Calculated properties

At the hybrid DFT (HSE06) level, a pair made of a S-on-As substitution and a vacancy on the As sublattice in gallium arsenide (remark: the host may rearrange around S_As–v_As(0); S_As–v_As(-1) can rearrange into a lower defect; the host may rearrange around S_As–v_As(-1); S_As–v_As can rearrange into a lower defect) shows a transition level above valence band (0/-1) of 1.30 eV and a transition level below conduction band (0/-1) of 0.05 eV. At the hybrid DFT (HSE06) level, V on Ge's site in Be2Ge2AsP3 (C2) shows a transition level above valence band (0/-1) of 0.35 eV and a transition level below conduction band (0/-1) of 1.13 eV. At the hybrid DFT (HSE06) level, a vacancy on the As sublattice in tetragonal BaMgAsF (P4/nmm, no. 129) (remark: further charges may be stable) shows a transition level above valence band (+3/+2) of 0.02 eV, a transition level below conduction band (+3/+2) of 2.18 eV, a transition level above valence band (+2/+1) of 0.52 eV, a transition level below conduction band (+2/+1) of 1.68 eV, a transition level above valence band (+1/0) of 1.97 eV and a transition level below conduction band (+1/0) of 0.23 eV. According to hybrid DFT (HSE06), an interstitial H atom in tetragonal ordered ZnGe0.5Si0.5P2 (I-4, no. 82) has a transition level above valence band (+1/-1) of 1.29 eV and a transition level below conduction band (+1/-1) of 0.60 eV.